Simulation summary

## orthorhombic InZn₂CdPt₄Ba₄ (P222, #16)
DFT (r2SCAN) results
cell volume V (Z = 1): 318.2 Å³
volume per atom: 26.52 Å³

## orthorhombic Sn₈CoNi (C222, #21)
DFT (r2SCAN) results
cell volume V: 454.9 Å³
number of atoms in the cell: 20

## trigonal W₂Nb₂SSe₇ (P3m1, #156)
PBE+D3(BJ) results
cell volume: 242.0 Å³
number of formula units Z: 1
volume per atom: 20.17 Å³

## tetragonal Be₄Sb₂SiTe₃ (I-4m2, #119)
DFT (r2SCAN) results
volume of the conventional unit cell: 468.8 Å³
number of atoms in the cell: 20

## orthorhombic PdAuNb (Cmme, #67)
SevenNet-0 (machine-learned potential) results
volume of the conventional unit cell (12 atoms): 208.1 Å³
volume per atom: 17.34 Å³

## Ag3TlGa2Se6 (C2/m)
DFT (r2SCAN) results
unit cell volume (24 atoms): 514.2 Å³

## tetragonal SnHgSTe (P4/mmm, #123)
MACE-MPA-0 (machine-learned potential) results
cell volume: 111.3 Å³
number of formula units Z: 1

## rhombohedral rubidium hexafluorotantalate (R-3, #148)
DFT (r2SCAN) results
unit cell volume (hexagonal axes): 389.5 Å³
number of formula units Z: 3

## tetragonal TlLiO₂ (I4₁/amd, #141)
DFT (r2SCAN) results
volume of the conventional unit cell (16 atoms): 192.0 Å³

## rhombohedral zinc telluride (R3m, #160)
CHGNet 0.3.0 (machine-learned potential) results
conventional cell volume (hexagonal axes, Z = 9): 533.8 Å³

## orthorhombic AlB₃Sb₄ (Amm2, #38)
rVV10 results
conventional cell volume (Z = 4): 829.1 Å³

## hexagonal ZrHfSbAs (P-6m2, #187)
DFT (r2SCAN) results
unit-cell volume: 176.3 Å³
number of formula units Z: 2

## tetragonal NiK₂Br₄ (I4/mmm, #139)
DFT-PBEsol results
remark: doubtful
volume of the unit cell (Z = 2): 398.7 Å³
volume per atom: 28.48 Å³

## monoclinic Y₂Sr₂O₅ (C2/m, #12)
DFT (r2SCAN) results
unit cell volume (Z = 2): 302.6 Å³

## PdPt2CoGe2 (P-6m2)
DFT-PBEsol results
unit cell volume: 83.83 Å³
number of atoms in the cell: 6

## zincblende gallium nitride (F-43m, #216)
DFT-PBEsol results
unit-cell volume: 90.92 Å³
number of atoms in the cell: 8
volume per atom: 11.37 Å³

## cubic LuLaB₁₂ (Fm-3m, #225)
PET-OMAD-S (machine-learned potential) results
unit cell volume (Z = 4): 552.4 Å³

## cubic neon (Fm-3m, #225)
HSE06+D3 results
remark: doubtful: two programs disagree under rVV10
volume of the unit cell: 72.21 Å³
number of atoms in the cell: 4

## cubic Bi₄Rh₄TiHf₃ (P-43m, #215)
DFT-PBEsol results
volume of the unit cell: 250.9 Å³
number of atoms in the cell: 12

## cubic tin nitride (I-43d, #220)
DFT (r2SCAN) results
unit cell volume: 415.8 Å³
number of formula units Z: 4

## CsGdPo2 (R-3m)
r2SCAN+rVV10 results
volume of the conventional unit cell (hexagonal axes): 504.7 Å³
number of atoms in the cell: 12

## trigonal Hg₄BeMgSe₆ (P3m1, #156)
DFT (r2SCAN) results
unit cell volume (Z = 1): 323.8 Å³

## monoclinic CuAg₂La₂ (C2/m, #12)
DFT-PBEsol results
unit-cell volume (Z = 4): 475.1 Å³

## scheelite-type lead molybdate
DFT (r2SCAN) results
conventional cell volume (Z = 4): 359.0 Å³